- rhombohedral Ba2P (barium phosphide) in R-3m: r2SCAN+D3(BJ) volume of the unit cell (hexagonal axes, Z = 3) 447.6 Å³
- Mg2Hg2Pb3GeAs8 in C2: GAM unit cell volume 996.3 Å³, number of atoms in the cell 32, volume per atom 31.13 Å³
- monoclinic Mg2AlGa3Ge2N8 in Cm: DFT (PBEsol) cell volume 369.3 Å³, number of formula units Z 2, volume per atom 11.54 Å³
- rhombohedral SnCd4SeTe4 in R3m: PET-OMAD-S+D3(BJ) (machine-learned potential) unit-cell volume (hexagonal axes) 1005 Å³, number of formula units Z 3
- Heusler Pd2ZrAl: PET-OMat (a learned potential that was trained on PBE), at its own relaxed structure and not DFT's unit cell volume (16 atoms) 269.4 Å³
- Heusler TaRu2Al: r2SCAN meta-GGA unit cell volume 232.2 Å³, number of formula units Z 4, volume per atom 14.51 Å³
- monoclinic TlBiS2 (thallium bismuth disulfide) in C2/m: r2SCAN meta-GGA cell volume (16 atoms) 437.1 Å³
- trigonal Sn2S2SeTe in P3m1: PBE+D3(BJ) unit-cell volume 149.9 Å³, number of formula units Z 1